Calculated properties

rigid-ion Morse (force field) run on Ge2O16Si4SnZr (Cm) finished: unit cell volume = 466.4 Å³, number of formula units Z = 2
r2SCAN meta-GGA run on La3LuS3Se3Y2 (Cm) finished: unit cell volume (24 atoms) = 584.7 Å³, volume per atom = 24.36 Å³
PBE+D3(BJ) run on 1T-PtSe2 (P-3m1) finished: cell volume (3 atoms) = 59.34 Å³
DFT (PBEsol) run on CeSbSc (I4/mmm) finished: volume of the unit cell (12 atoms) = 315.1 Å³